Calculated properties

| crystal | symmetry | theory | calculated bandgap energy [eV] |
|---|---|---|---|
| Na$_{4}$PdSe$_{2}$S | Immm | optB86b-vdW | 0.18 |
| Cd$_{2}$MnOsO$_{6}$ | P2$_{1}$/m | r2SCAN | 0.41 |